Simulation summary

Task: estimate the HSE06+SOC result for hole carriers in Mg2WO5 (Cmcm).
Answer: maximum S²σ/τ at 600 K 22 ×10¹⁰ W/(m K² s) and maximum S²σ/τ at 900 K 33 ×10¹⁰ W/(m K² s)